Computed values

r²SCAN run on Ca-Y-Ni compound Ca₂YNi₉ [R3̄m] finished: electronic DOS at the Fermi energy = 0.63 per eV per atom
r²SCAN run on dysprosium ruthenium phosphide DyRu₂P₂ [I4/mmm] finished: electronic DOS at the Fermi energy = 0.37 per eV per atom
r²SCAN run on In-Ga-Bi compound InGa₄Bi [F4̄3m] finished: electronic DOS at the Fermi energy = 0.50 per eV per atom
r2SCAN+U run on calcium manganese iridium oxide Ca₂MnIrO₆ [C2/m] finished: electronic DOS at the Fermi energy = 0.13 per eV per atom
r²SCAN run on Nb6FeRu [I4/mmm] finished: electronic DOS at the Fermi energy = 0.64 per eV per atom
r²SCAN run on calcium iron germanide CaFeGe [P4/nmm] finished: electronic DOS at the Fermi energy = 0.017 per eV per atom
r²SCAN run on Sc-Ir-Ga compound Sc₂IrGa [P4/mmm] finished: electronic DOS at the Fermi energy = 0.54 per eV per atom
r²SCAN run on Hf-Rh-Ir compound Hf₂Rh₅Ir [Pbam] finished: electronic DOS at the Fermi energy = 0.78 per eV per atom
r²SCAN run on Sc-Mg-Zn-Ga compound ScMgZnGa [F4̄3m] finished: electronic DOS at the Fermi energy = 0.26 per eV per atom
r²SCAN run on Pt-Au-Ga compound Pt₂AuGa₂ [P4/mbm] finished: electronic DOS at the Fermi energy = 0.21 per eV per atom
r²SCAN run on strontium silver oxide SrAg₂O₃ [Pmmn] finished: electronic DOS at the Fermi energy = 0.24 per eV per atom
r²SCAN run on Sc4AuSbO [Cmcm] finished: electronic DOS at the Fermi energy = 0.35 per eV per atom
r²SCAN run on Rh5Zn6Ga [Immm] finished: electronic DOS at the Fermi energy = 0.23 per eV per atom
r²SCAN run on MnRhSi [Pnma] finished: electronic DOS at the Fermi energy = 0.26 per eV per atom
r²SCAN run on Sc-Au-In compound Sc₅AuIn₄ [P4/mmm] finished: electronic DOS at the Fermi energy = 0.65 per eV per atom
r²SCAN run on erbium nickel silicide ErNiSi₃ [Cmmm] finished: electronic DOS at the Fermi energy = 0.24 per eV per atom
r2SCAN+rVV10 run on Y-Zr-Ru-Bi compound Y₃Zr₃RuBi₂ [P6̄2m] finished: electronic DOS at the Fermi energy = 0.80 per eV per atom
r²SCAN run on lanthanum zinc silicide La₂Zn₆Si₃ [P6̄2m] finished: electronic DOS at the Fermi energy = 0.096 per eV per atom
r²SCAN run on Sr-Ru-Al compound SrRu₂Al₉ [P6/mmm] finished: electronic DOS at the Fermi energy = 0.35 per eV per atom
r²SCAN run on Sc4ZrN5 [Immm] finished: electronic DOS at the Fermi energy = 0.14 per eV per atom
r²SCAN run on Ba-Mg-Ag compound Ba₃Mg₃Ag₈ [Immm] finished: electronic DOS at the Fermi energy = 0.47 per eV per atom
r2SCAN+rVV10 run on bismuth platinum telluride BiPt₄Te₈ [R3̄m] finished: electronic DOS at the Fermi energy = 0.36 per eV per atom
r2SCAN+rVV10 run on lanthanum yttrium zinc telluride La₂YZnTe₅ [Cmc2₁] finished: electronic DOS at the Fermi energy = 0.24 per eV per atom
r²SCAN run on Hf-Pd-Pt compound Hf₂PdPt [Pmn2₁] finished: electronic DOS at the Fermi energy = 0.60 per eV per atom